Computed values

At the PET-OMAD-S (machine-learned potential) level, Sn$_{2}$CSi [P3m1, #156] shows a unit cell volume of 154.3 Å³ and a number of formula units Z of 2. At the DFT (PBEsol) level, LiCuTa2O6 [#146] shows a volume of the conventional unit cell (hexagonal axes) of 321.0 Å³ and a number of atoms in the cell of 30. At the DFT (r2SCAN) level, ThRu$_{2}$Ga$_{2}$ [Fddd, #70] shows a unit cell volume (40 atoms) of 750.0 Å³. At the DFT (PBEsol) level, LaCoBi$_{2}$ [P4/nmm, #129] shows a unit cell volume of 200.7 Å³, a number of formula units Z of 2 and a volume per atom of 25.09 Å³. At the rigid-ion Morse (force field) level, Sc4Si3GeO14 [R-3m] (remark: doubtful: it relaxed to a cell whose proportions differ from the given one's by over 8%) shows a unit cell volume (hexagonal axes) of 657.4 Å³ and a number of atoms in the cell of 66. According to r²SCAN+U, Na$_{3}$Ni$_{3}$AsO$_{8}$ [P$\bar{1}$, #2] has a conventional cell volume (15 atoms) of 160.3 Å³. According to MACE-MPA-0 (machine-learned potential), HfNbWC$_{3}$ [P3m1, #156] has a unit cell volume (6 atoms) of 68.02 Å³. According to DFT (r2SCAN), TlMgGaO$_{4}$ [R3m, #160] has a cell volume V (hexagonal axes) of 256.2 Å³ and a number of formula units Z of 3. At the DFT (r2SCAN) level, CsAgHgS$_{2}$ [I$\bar{4}$m2, #119] shows a cell volume V of 269.5 Å³, a number of formula units Z of 2 and a volume per atom of 26.95 Å³. At the PET-OMat-S (machine-learned potential) level, Zr$_{2}$TiAu [P4/mmm, #123] shows a cell volume (Z = 1) of 80.43 Å³. At the r²SCAN+U level, Sr2AgPb2FeO6 [Pnc2] shows a unit cell volume (Z = 2) of 385.9 Å³. At the DFT-LDA level, delta-GaSe [P6$_{3}$mc, #186] shows a volume of the conventional unit cell (Z = 8) of 380.0 Å³. According to PET-OMAD-S+D3(BJ) (machine-learned potential), Au$_{2}$HgGeS$_{4}$ [I$\bar{4}$2m, #121] has a volume of the unit cell (Z = 2) of 344.9 Å³. At the DFT (r2SCAN) level, MnNi$_{6}$Hg [P4/mmm, #123] shows a conventional cell volume (Z = 1) of 96.49 Å³. According to r²SCAN+rVV10, AgPd4Te8 [F-43m] has a cell volume (52 atoms) of 1427 Å³ and a volume per atom of 27.45 Å³. According to DFT (r2SCAN), Li$_{2}$Sr$_{3}$Sn$_{2}$ [Immm, #71] has a unit cell volume of 489.9 Å³, a number of atoms in the cell of 14 and a volume per atom of 34.99 Å³. According to DFT-LDA, CaZnSe$_{2}$ [R$\bar{3}$m, #166] has a conventional cell volume (hexagonal axes, 12 atoms) of 251.9 Å³. At the DFT (PBE) level, PbSn$_{4}$ [I$\bar{4}$m2, #119] shows a unit cell volume of 767.4 Å³, a number of atoms in the cell of 20 and a volume per atom of 38.37 Å³. At the DFT (PBE) level, ordered Sc$_{0.8}$Al$_{0.2}$N [I4/mmm, #139] shows a volume of the conventional unit cell (20 atoms) of 219.6 Å³. According to DFT (r2SCAN), In$_{5}$N$_{3}$As$_{2}$ [R3m, #160] has a unit cell volume (hexagonal axes) of 604.1 Å³ and a number of atoms in the cell of 30. At the r²SCAN+rVV10 level, Cd$_{3}$GaSb$_{3}$ [P2$_{1}$, #4] shows a cell volume (Z = 2) of 413.7 Å³. According to r²SCAN+rVV10, CsH [Pm$\bar{3}$m, #221] has a conventional cell volume (Z = 1) of 53.30 Å³. At the DFT (r2SCAN) level, Mn$_{2}$Fe$_{3}$Rh$_{3}$ [P$\bar{4}$m2, #115] shows a cell volume (Z = 1) of 107.5 Å³. According to SevenNet-0 (machine-learned potential), In2Al2As3Sb [R3m] has a unit cell volume (hexagonal axes) of 670.1 Å³ and a number of formula units Z of 3. At the rev-vdW-DF2 level, Zr3NbSe8 [R-3m] shows a unit cell volume (hexagonal axes, Z = 3) of 895.1 Å³. According to r²SCAN+rVV10, ordered AgTe$_{0.5}$S$_{1.5}$ [Cc, #9] has a volume of the conventional unit cell of 552.7 Å³ and a number of atoms in the cell of 24. According to DFT (r2SCAN), GdAu$_{3}$Al$_{7}$ [R$\bar{3}$c, #167] has a conventional cell volume (hexagonal axes, 66 atoms) of 1184 Å³. At the MACE-MPA-0 (machine-learned potential) level, NbPt$_{2}$ [Immm, #71] shows a unit cell volume (6 atoms) of 97.72 Å³. According to DFT (r2SCAN), Na$_{2}$YScO$_{4}$ [P2/m, #10] has a cell volume of 101.8 Å³ and a number of formula units Z of 1. At the r²SCAN+rVV10 level, Mn$_{2}$Rh$_{2}$S$_{5}$ [P6$_{3}$/mmc, #194] shows a conventional cell volume of 300.2 Å³ and a number of atoms in the cell of 18. According to AM05, chalcopyrite MgGeSb$_{2}$ has a volume of the unit cell (16 atoms) of 504.1 Å³. According to MACE-MPA-0 (machine-learned potential), NbMoCuAl5 [Pmm2] has a volume of the unit cell (Z = 1) of 119.4 Å³ and a volume per atom of 14.92 Å³.